Calculated properties

Nb2Mo2CN2 (space group Imm2) by GGA-PBEsol -> average DOS within approximately ±0.2 eV of the Fermi level 0.430 states/eV per atom
MnSeTe, two-dimensional crystal by GGA-PBEsol -> average DOS within approximately ±0.2 eV of the Fermi level 0.547 states/eV per atom, spin polarization near EF 8.07 %, maximum spin magnetic moment on a single atom 2.997 μB
RhNiAl2 (space group Fm-3m, no. 225), (110) surface, t_film = 8.3 Å by HSE03+SOC -> average DOS within approximately ±0.2 eV of the Fermi level 0.324 states/eV per atom
Cs2AgPbBr5Cl (space group I4mm, no. 107) by GGA-PBEsol -> average DOS within approximately ±0.2 eV of the Fermi level 0.136 states/eV per atom
ZrPd5Zn4 (space group P4/mmm, no. 123), (101) surface, t_film = 11.8 Å by r²SCAN (remark: doubtful) -> average DOS within approximately ±0.2 eV of the Fermi level 0.439 states/eV per atom
PdCu3 (space group P63/mmc, no. 194) by r²SCAN+D3(BJ) -> average DOS within approximately ±0.2 eV of the Fermi level 0.326 states/eV per atom
GeSn6C (space group R3m) by GGA-PBEsol -> average DOS within approximately ±0.2 eV of the Fermi level 0.329 states/eV per atom
Sc2PdCu (space group P4/mmm) by GGA-PBEsol -> average DOS within approximately ±0.2 eV of the Fermi level 0.705 states/eV per atom, Fermi velocity averaged over the Fermi surface 4.902 10⁵ m/s
Ge3C (space group P-3m1) by GGA-PBEsol -> average DOS within approximately ±0.2 eV of the Fermi level 0.127 states/eV per atom, G_Hill 47.69 GPa, E_VRH 119.5 GPa, elastic tensor component C11 127.2 GPa, elastic tensor component C12 49.79 GPa, elastic tensor component C13 39.60 GPa
TaIrAl (space group P-62m, no. 189) by GGA-PBEsol -> average DOS within approximately ±0.2 eV of the Fermi level 0.387 states/eV per atom, G_Hill 105.8 GPa, E_VRH 275.9 GPa, elastic tensor component C11 387.8 GPa, elastic tensor component C12 203.8 GPa, elastic tensor component C13 139.7 GPa
V2ZrN (space group Cmmm, no. 65) by HISS -> average DOS within approximately ±0.2 eV of the Fermi level 0.514 states/eV per atom, Fermi velocity averaged over the Fermi surface 3.605 10⁵ m/s
CaAuLi (space group Imm2) by r²SCAN -> average DOS within approximately ±0.2 eV of the Fermi level 0.457 states/eV per atom
ZrZnInAl (space group Pmmm, no. 47) by GGA-PBEsol -> average DOS within approximately ±0.2 eV of the Fermi level 0.260 states/eV per atom, Fermi velocity averaged over the Fermi surface 8.019 10⁵ m/s, G_Hill 68.27 GPa, E_VRH 168.2 GPa, νH 0.232, aggregate compressional wave velocity VP 5.330 km s⁻¹
Sc2HfInC (space group P4/mmm, no. 123) by LDA (VWN) -> average DOS within approximately ±0.2 eV of the Fermi level 0.411 states/eV per atom
ZrPtAg (space group I4mm, no. 107), lattice parameters set to TiPtAg values by GGA-PBEsol -> average DOS within approximately ±0.2 eV of the Fermi level 0.405 states/eV per atom, Fermi velocity averaged over the Fermi surface 5.190 10⁵ m/s
In5Sn (space group R32, no. 155), (10-10) surface, t_film = 9.9 Å by BEEF-vdW (remark: doubtful) -> average DOS within approximately ±0.2 eV of the Fermi level 0.405 states/eV per atom
C15b Laves phase MgCu4Sn, ε_biax = -1% in the (001) plane by GGA-PBEsol -> average DOS within approximately ±0.2 eV of the Fermi level 0.150 states/eV per atom, total energy per atom referenced to zero strain 1.886 meV per atom, mean in-plane stress σ∥ (positive = tensile) -2.189 GPa
RhAgNiAl5 (space group P3m1, no. 156), P = 4 GPa by r²SCAN -> average DOS within approximately ±0.2 eV of the Fermi level 0.210 states/eV per atom
RuAl (space group P42/mmc, no. 131) by DFT-LDA -> average DOS within approximately ±0.2 eV of the Fermi level 1.036 states/eV per atom
Sb3Al2N5 (space group I-4m2, no. 119) by AM05 -> average DOS within approximately ±0.2 eV of the Fermi level 0.264 states/eV per atom
WNbGe2Si2 (space group Cm, no. 8) by HSE -> average DOS within approximately ±0.2 eV of the Fermi level 0.222 states/eV per atom
Ge3Si4C3 (space group R3m, no. 160), P = 3 GPa by TM -> average DOS within approximately ±0.2 eV of the Fermi level 0.158 states/eV per atom
Mg2TiAu2Ga2 (space group R-3m) by SCAN+rVV10 -> average DOS within approximately ±0.2 eV of the Fermi level 0.482 states/eV per atom
HfZrTaS6 (space group Cm, no. 8) by optB88-vdW -> average DOS within approximately ±0.2 eV of the Fermi level 0.341 states/eV per atom